optB86b-vdW predicts that A15 Zr3Au in Pm-3n has a cell volume (Z = 2) of 164.4 Å³.